Simulation summary

monoclinic HgPbSnO₂Cl₂ in Cm by DFT-r2SCAN → unit-cell volume 307.8 Å³, number of formula units Z 2, volume per atom 21.99 Å³
rhombohedral NiRu₃Y₂ in R-3m by DFT-PBEsol → unit-cell volume (hexagonal axes) 298.9 Å³, number of atoms in the cell 18